HSE06 predicts that Fe3PtB2 (Fmm2) has an E_form of -0.17 eV atom⁻¹.

r2SCAN+rVV10 gives C20H22F4O6S2 (C2) an effective hole mass parallel to b of 16 m₀ and an effective mass of holes at 2° to the ab-plane normal of 20 m₀.

LDA gives neutral B on the Al site (B_Al) (site 1 of 2) in GaAl2B3N6 (Pm) (24-atom simulation cell, with respect to the elemental phases) (remark: doubtful: it includes the strain energy of another functional's geometry) a ΔE_f of 0.89 eV.

r2SCAN predicts that BaNbO(IO3)5 (Cc) has an average Ba Bader charge of 1.72 e, an average Nb Bader charge of 2.84 e, an average I Bader charge of 2.72 e and an average O Bader charge of -1.13 e.

r2SCAN predicts that GeWO4 (C2/m) has a mean atomic volume of 10.2 Å3/atom.

HSE06 gives Ra3Mg2As4 (C2/m) a computed minimum direct band gap of 0.30 eV, a computed band-gap energy (incl. SOC) of 0.18 eV and a computed min. direct gap (incl. SOC) of 0.27 eV.

r2SCAN+rVV10 gives the (10-14) surface of MgCdSeS (R3m) (ending in Cd over Se, from the bulk band edges) a surface electron affinity (EA) of 3.71 eV.

r2SCAN gives TiRhPd (P63/mmc) a ρλ product along the least favorable axis of 12.1 ×10⁻¹⁶ Ω m².

HSE06 gives Zn at the Ga position (Zn_Ga) in berlinite-type gallium phosphate (remark: further charges may be stable) a (0/−1) charge transition level above the VBM of 1.23 eV and a (0/−1) charge transition level below the CBM of 5.46 eV.

r2SCAN predicts that Re4As5S4 (F-43m) has a volumetric mass density of 8.44 g cm⁻³, an energy relative to competing phases of 9 meV per atom, an E_coh of 4.73 eV atom⁻¹ and a density of states at the Fermi level of 0.21 per eV per atom.

Boltzmann equation in PET-MAD, on a structure that the potential relaxed and DFT didn't, with K's mass set to 85.5 gives KAl3SnP4 (P3m1) (temperature: 300, mass of: K, mass: 85.5) a coherence fraction κ_C/κ_L at 300 K (MLIP, BTE, one element's mass changed) of 1.05 %, a 4ph share of the total scattering rate of heat-carrying phonons at 300 K (phonon BTE with an ML potential, mass substitution on one element) of 10.0 %, a mean free path Λ_50 at which the normalized cumulative κ_lat reaches 0.5 (BTE with an ML potential, one element's mass modified, T = 300 K) of 22.2 nm, a κ_L along a at 300 K (MLIP + BTE, one element's mass changed) of 11.73 W m⁻¹ K⁻¹, a κ_ph,b (300 K, BTE with an ML potential, modified mass for one atomic species) of 11.73 W m⁻¹ K⁻¹ and a phonon thermal conductivity in the c direction at 300 K from the Boltzmann transport equation using a machine-learned interatomic potential, with one element's mass altered of 2.25 W m⁻¹ K⁻¹.

r2SCAN gives Zr5Ru6Al (Immm) a principal EFG component V_zz at the Al site of -0.11 ×10²¹ V/m², an aluminum electric field gradient (EFG) asymmetry parameter of 0.26, a magnitude of C_Q(Al) of 0.377 MHz and a position of the highest-frequency peak in the aluminum NQR spectrum of 0.112 MHz.